{"formula": "tetragonal TiCoAgAl", "sg": "I-4m2", "xc": "vdW-DF-cx", "cell volume V [Å³]": 114.8, "number of formula units Z": 2, "volume per atom [Å³]": 14.35}
{"formula": "monoclinic RuPd₂NiSi₄", "sg": "Pm", "xc": "MACE-MPA-0 (machine-learned potential)", "unit-cell volume [Å³]": 110.8, "number of formula units Z": 1, "volume per atom [Å³]": 13.85}
{"formula": "ZrSn4S8Se2", "sg": "P3m1", "xc": "rev-vdW-DF2", "conventional cell volume (15 atoms) [Å³]": 353.1}
{"formula": "rhombohedral ordered Sc₀.₅Al₀.₅N", "sg": "R-3m", "xc": "PBEsol", "unit-cell volume (hexagonal axes) [Å³]": 116.8, "number of atoms in the cell": 12}
{"formula": "tetragonal ThNTe", "sg": "P4/nmm", "xc": "r²SCAN+rVV10", "conventional cell volume [Å³]": 134.0, "number of atoms in the cell": 6, "volume per atom [Å³]": 22.34}
{"formula": "8H-ZnS", "sg": "P63mc", "xc": "PBE", "unit cell volume [Å³]": 323.5, "number of atoms in the cell": 16, "volume per atom [Å³]": 20.22}
{"formula": "SrCuSeF", "sg": "P4/nmm", "xc": "HSE06", "unit cell volume [Å³]": 147.8, "number of formula units Z": 2}
{"formula": "SnSi2O6", "sg": "C2", "xc": "r²SCAN+rVV10", "cell volume V (18 atoms) [Å³]": 244.3}
{"formula": "fangite (Tl₃AsS₄)", "xc": "PBE0", "conventional cell volume [Å³]": 951.7, "number of atoms in the cell": 32}
{"formula": "orthorhombic HfTaGe", "sg": "Ima2", "xc": "r²SCAN", "unit cell volume [Å³]": 213.9, "number of atoms in the cell": 12}
{"formula": "HfRu2Ge", "sg": "P4/mmm", "xc": "LDA", "conventional cell volume [Å³]": 57.58, "number of atoms in the cell": 4}
{"formula": "orthorhombic Sr₂Pd₂Cd", "sg": "Immm", "xc": "r²SCAN", "cell volume [Å³]": 254.3, "number of formula units Z": 2}